{"compound": "NaMg₂InF₈", "space_group": "Cmmm", "method": "r2SCAN shifted to the HSE06 gap", "direct-transition absorption onset at α = 1 × 10⁴ cm⁻¹ [eV]": 7.48, "calculated E_onset − Eg [eV]": 0.18, "direct-transition absorption onset at α = 10 × 10⁴ cm⁻¹ [eV]": 8.43, "direct optical absorption coefficient α at λ = 589 nm [per μm]": 0.00, "ideal PCE at 0.5 μm absorber thickness (direct transitions only) [%]": 0.0}
{"compound": "Mg₂FeSbO₆", "space_group": "R3", "method": "r2SCAN+U shifted to the HSE06 gap", "direct-transition absorption onset at α = 1 × 10⁴ cm⁻¹ [eV]": 4.01, "calculated E_onset − Eg [eV]": 0.17, "direct-transition absorption onset at α = 10 × 10⁴ cm⁻¹ [eV]": 4.57, "direct optical absorption coefficient α at λ = 589 nm [per μm]": 0.00, "ideal PCE at 0.5 μm absorber thickness (direct transitions only) [%]": 0.0}
{"compound": "C₈H₇CoNO₅", "space_group": "P1̄", "method": "r2SCAN+rVV10 shifted to the HSE06 gap", "direct-transition absorption onset at α = 1 × 10⁴ cm⁻¹ [eV]": 3.60, "calculated E_onset − Eg [eV]": 0.03, "direct-transition absorption onset at α = 10 × 10⁴ cm⁻¹ [eV]": 4.21, "direct optical absorption coefficient α at λ = 589 nm [per μm]": 0.00, "ideal PCE at 0.5 μm absorber thickness (direct transitions only) [%]": 0.4}
{"compound": "C10H18N2O2", "space_group": "P-1", "method": "r2SCAN+rVV10 shifted to the HSE06 gap", "direct-transition absorption onset at α = 1 × 10⁴ cm⁻¹ [eV]": 5.74, "calculated E_onset − Eg [eV]": 0.00, "direct-transition absorption onset at α = 10 × 10⁴ cm⁻¹ [eV]": 5.77, "direct optical absorption coefficient α at λ = 589 nm [per μm]": 0.00, "ideal PCE at 0.5 μm absorber thickness (direct transitions only) [%]": 0.0}
{"compound": "Cs₃KMg₂Cl₈", "space_group": "P3̄m1", "method": "r2SCAN+rVV10 shifted to the HSE06 gap", "direct-transition absorption onset at α = 1 × 10⁴ cm⁻¹ [eV]": 6.50, "calculated E_onset − Eg [eV]": 0.07, "direct-transition absorption onset at α = 10 × 10⁴ cm⁻¹ [eV]": 7.54, "direct optical absorption coefficient α at λ = 589 nm [per μm]": 0.00, "ideal PCE at 0.5 μm absorber thickness (direct transitions only) [%]": 0.0}
{"compound": "C₂₁H₂₁ClO₃Sn", "space_group": "R3", "method": "r2SCAN+rVV10 shifted to the HSE06 gap", "direct-transition absorption onset at α = 1 × 10⁴ cm⁻¹ [eV]": 4.45, "calculated E_onset − Eg [eV]": 0.09, "direct-transition absorption onset at α = 10 × 10⁴ cm⁻¹ [eV]": 4.67, "direct optical absorption coefficient α at λ = 589 nm [per μm]": 0.00, "ideal PCE at 0.5 μm absorber thickness (direct transitions only) [%]": 0.0}
{"compound": "Sr₂YUO₆", "space_group": "P2₁/c", "method": "r2SCAN+U shifted to the HSE06 gap", "direct-transition absorption onset at α = 1 × 10⁴ cm⁻¹ [eV]": 5.67, "calculated E_onset − Eg [eV]": 1.71, "direct-transition absorption onset at α = 10 × 10⁴ cm⁻¹ [eV]": 5.80, "direct optical absorption coefficient α at λ = 589 nm [per μm]": 0.00, "ideal PCE at 0.5 μm absorber thickness (direct transitions only) [%]": 0.0}
{"compound": "Na₂In₂(HPO₄)₄·H₂O", "space_group": "P1̄", "method": "r2SCAN shifted to the HSE06 gap", "direct-transition absorption onset at α = 1 × 10⁴ cm⁻¹ [eV]": 6.80, "calculated E_onset − Eg [eV]": 0.81, "direct-transition absorption onset at α = 10 × 10⁴ cm⁻¹ [eV]": 7.59, "direct optical absorption coefficient α at λ = 589 nm [per μm]": 0.00, "ideal PCE at 0.5 μm absorber thickness (direct transitions only) [%]": 0.0}
{"compound": "TlSbH2Cl8", "space_group": "P-1", "method": "r2SCAN+rVV10 shifted to the HSE06 gap", "direct-transition absorption onset at α = 1 × 10⁴ cm⁻¹ [eV]": 3.24, "calculated E_onset − Eg [eV]": 0.06, "direct-transition absorption onset at α = 10 × 10⁴ cm⁻¹ [eV]": 3.74, "direct optical absorption coefficient α at λ = 589 nm [per μm]": 0.00, "ideal PCE at 0.5 μm absorber thickness (direct transitions only) [%]": 2.5}
{"compound": "MnVP₂O₇", "space_group": "C2", "method": "r2SCAN+U shifted to the HSE06 gap", "direct-transition absorption onset at α = 1 × 10⁴ cm⁻¹ [eV]": 4.13, "calculated E_onset − Eg [eV]": 0.58, "direct-transition absorption onset at α = 10 × 10⁴ cm⁻¹ [eV]": 4.48, "direct optical absorption coefficient α at λ = 589 nm [per μm]": 0.00, "ideal PCE at 0.5 μm absorber thickness (direct transitions only) [%]": 0.0}
{"compound": "Sr₂MgWO₆", "space_group": "P2₁/c", "method": "r2SCAN shifted to the HSE06 gap", "direct-transition absorption onset at α = 1 × 10⁴ cm⁻¹ [eV]": 4.73, "calculated E_onset − Eg [eV]": 0.24, "direct-transition absorption onset at α = 10 × 10⁴ cm⁻¹ [eV]": 5.07, "direct optical absorption coefficient α at λ = 589 nm [per μm]": 0.00, "ideal PCE at 0.5 μm absorber thickness (direct transitions only) [%]": 0.0}
{"compound": "InTiVF6", "space_group": "C2/c", "method": "r2SCAN+U shifted to the HSE06 gap", "direct-transition absorption onset at α = 1 × 10⁴ cm⁻¹ [eV]": 2.81, "calculated E_onset − Eg [eV]": 0.02, "direct-transition absorption onset at α = 10 × 10⁴ cm⁻¹ [eV]": 4.98, "direct optical absorption coefficient α at λ = 589 nm [per μm]": 0.00, "ideal PCE at 0.5 μm absorber thickness (direct transitions only) [%]": 2.8}